Computed values

Q: What does r²SCAN shifted to the HSE06 gap give for monoclinic Li<sub>2</sub>ZrSn<sub>3</sub>S<sub>6</sub> in C2/m, No. 12?
A: The computed excess of the optical onset over the energy gap is 0.60 eV, the direct-transition absorption onset at α = 10 × 10⁴ cm⁻¹ is 2.20 eV, the direct-transition absorption coefficient α(589 nm) is 5.8 per μm and the theoretical maximum power conversion efficiency of a 0.5 μm thick solar cell from direct absorption is 16.7 %.

Task: estimate the r²SCAN+rVV10 shifted to the HSE06 gap result for Cs2SnAs2 in Ibam.
Answer: computed excess of the optical onset over the energy gap 0.42 eV, direct-transition absorption onset at α = 10 × 10⁴ cm⁻¹ 2.27 eV, direct-transition absorption coefficient α(589 nm) 1.1 per μm and theoretical maximum power conversion efficiency of a 0.5 μm thick solar cell from direct absorption 16.1 %

Task: estimate the r²SCAN shifted to the HSE06 gap result for tetragonal Na<sub>2</sub>BaNp<sub>2</sub>O<sub>7</sub> in I4/mmm, No. 139.
Answer: computed excess of the optical onset over the energy gap 0.50 eV, direct-transition absorption onset at α = 10 × 10⁴ cm⁻¹ 3.23 eV, direct-transition absorption coefficient α(589 nm) 0.00 per μm and theoretical maximum power conversion efficiency of a 0.5 μm thick solar cell from direct absorption 3.9 %

Q: What does r²SCAN+rVV10 shifted to the HSE06 gap give for triclinic HgGa<sub>2</sub>TeS<sub>3</sub> in P1, No. 1?
A: The computed excess of the optical onset over the energy gap is 0.16 eV, the direct-transition absorption onset at α = 10 × 10⁴ cm⁻¹ is 3.05 eV, the direct-transition absorption coefficient α(589 nm) is 0.00 per μm and the theoretical maximum power conversion efficiency of a 0.5 μm thick solar cell from direct absorption is 16.5 %.

Q: What does r²SCAN shifted to the HSE06 gap give for Cu3VSeS3 in R3m?
A: The computed excess of the optical onset over the energy gap is 0.54 eV, the direct-transition absorption onset at α = 10 × 10⁴ cm⁻¹ is 2.61 eV, the direct-transition absorption coefficient α(589 nm) is 0.00 per μm and the theoretical maximum power conversion efficiency of a 0.5 μm thick solar cell from direct absorption is 10.3 %.

Task: estimate the r²SCAN+rVV10 shifted to the HSE06 gap result for rhombohedral Cs<sub>4</sub>ScNp<sub>3</sub>S<sub>8</sub> in R-3m, No. 166.
Answer: computed excess of the optical onset over the energy gap 0.04 eV, direct-transition absorption onset at α = 10 × 10⁴ cm⁻¹ 1.99 eV, direct-transition absorption coefficient α(589 nm) 15 per μm and theoretical maximum power conversion efficiency of a 0.5 μm thick solar cell from direct absorption 31.0 %

Q: What does r²SCAN+U shifted to the HSE06 gap give for CoZnAgF₆ in Cc?
A: The computed excess of the optical onset over the energy gap is 0.01 eV, the direct-transition absorption onset at α = 10 × 10⁴ cm⁻¹ is 1.92 eV, the direct-transition absorption coefficient α(589 nm) is 34 per μm and the theoretical maximum power conversion efficiency of a 0.5 μm thick solar cell from direct absorption is 23.7 %.

Q: What does r²SCAN+U shifted to the HSE06 gap give for Li4Mn3Fe3Sb2O16 in P1?
A: The computed excess of the optical onset over the energy gap is 0.08 eV, the direct-transition absorption onset at α = 10 × 10⁴ cm⁻¹ is 4.25 eV, the direct-transition absorption coefficient α(589 nm) is 0.00 per μm and the theoretical maximum power conversion efficiency of a 0.5 μm thick solar cell from direct absorption is 12.3 %.